First-principles data

orthorhombic Na3Sb [Pmm2] / DFT-PBEsol / cell volume V (Z = 1): 111.2 Å³ / volume per atom: 27.80 Å³
monoclinic Ag2Zn3Ga2 [C2/m] / PET-OMAD-S (machine-learned potential) (remark: doubtful: it relaxed to a cell whose proportions differ from the given one's by over 8%) / cell volume V (Z = 2): 217.1 Å³